{"compound": "GaAlTeS", "space_group": "P3m1", "method": "r2SCAN+rVV10", "electrostatic potential step across the monolayer [eV]": 0.30, "layer thickness z_max − z_min from atomic coordinates [Å]": 4.73, "strain ε of the layer when freed from the bulk [%]": -0.2, "repeat distance per layer in the bulk [Å]": 8.16, "d_min (interlayer, atom to atom) [Å]": 4.10}